{"formula": "orthorhombic HfTi2Sn", "sg": "Cmcm", "xc": "r2SCAN", "magnetic moment [μB per formula unit]": 0.00}
{"formula": "tetragonal Mg4Zr5Zn", "sg": "P4/mmm", "xc": "r2SCAN", "magnetic moment [μB per formula unit]": 0.00}
{"formula": "orthorhombic CuHgSI", "sg": "Pna21", "xc": "r2SCAN", "magnetic moment [μB per formula unit]": 0.00}
{"formula": "VSBr3", "sg": "Cmm2", "xc": "r2SCAN+U+rVV10", "remark": "the magnetic order is undecided", "magnetic moment [μB per formula unit]": 1.46}
{"formula": "tetragonal PtNi2Zn", "sg": "I-4m2", "xc": "LDA", "magnetic moment [μB per formula unit]": 0.78}
{"formula": "tetragonal EuNiZnAl2", "sg": "I4mm", "xc": "rVV10+U", "remark": "another spin order may be lower", "magnetic moment [μB per formula unit]": 7.14}
{"formula": "rhombohedral CePuO4", "sg": "R-3m", "xc": "r2SCAN+U", "magnetic moment [μB per formula unit]": 4.00}
{"formula": "ScHfTc2", "sg": "Fm-3m", "xc": "r2SCAN", "magnetic moment [μB per formula unit]": 0.00}
{"formula": "rock-salt TiC", "sg": "Fm-3m", "xc": "r2SCAN+rVV10", "magnetic moment [μB per formula unit]": 0.00}
{"formula": "tetragonal Co4Zn", "sg": "I4/m", "xc": "LDA", "magnetic moment [μB per formula unit]": 5.70}
{"formula": "triclinic Pt3BrCl5", "sg": "P1", "xc": "r2SCAN+rVV10", "magnetic moment [μB per formula unit]": 0.00}
{"formula": "monoclinic Ca2CrCl6", "sg": "C2", "xc": "r2SCAN+U", "remark": "the magnetic order is undecided", "magnetic moment [μB per formula unit]": 4.00}
{"formula": "Gd2Pd9Ge3", "sg": "C2/c", "xc": "PBE+U", "remark": "another spin order may be lower", "magnetic moment [μB per formula unit]": 14.39}
{"formula": "triclinic BiNbSbSe6", "sg": "P-1", "xc": "r2SCAN", "magnetic moment [μB per formula unit]": 0.00}
{"formula": "tetragonal CdZn15Be16Se32", "sg": "I-4", "xc": "B3LYP", "magnetic moment [μB per formula unit]": 0.00}
{"formula": "tetragonal FeCoNi2", "sg": "P4/mmm", "xc": "HISS", "remark": "doubtful: it relaxed to a cell whose proportions differ from the given one's by over 8%", "magnetic moment [μB per formula unit]": 6.57}
{"formula": "NiAs-type CrTe", "sg": "P63/mmc", "xc": "r2SCAN+rVV10", "magnetic moment [μB per formula unit]": 4.0}
{"formula": "monoclinic Y2IrO6", "sg": "P21/c", "xc": "r2SCAN", "magnetic moment [μB per formula unit]": 0.00}
{"formula": "rhombohedral CsTaW6SbO24(NO2)", "sg": "R3", "xc": "r2SCAN+U", "magnetic moment [μB per formula unit]": 0.00}
{"formula": "orthorhombic Ba2Mg2GeN4", "sg": "Ibam", "xc": "r2SCAN", "magnetic moment [μB per formula unit]": 0.00}
{"formula": "Gd2Rh3Al9", "sg": "Cmcm", "xc": "PBE+U", "magnetic moment [μB per formula unit]": 0.00}
{"formula": "rhombohedral Lu2SbSe", "sg": "R-3m", "xc": "r2SCAN+rVV10", "magnetic moment [μB per formula unit]": 0.00}
{"formula": "cubic In3VO6", "sg": "Ia-3", "xc": "r2SCAN", "magnetic moment [μB per formula unit]": 0.00}
{"formula": "tetragonal Ir2RhCoAl4", "sg": "P4/mmm", "xc": "RPBE", "remark": "another spin order may be lower", "magnetic moment [μB per formula unit]": 0.51}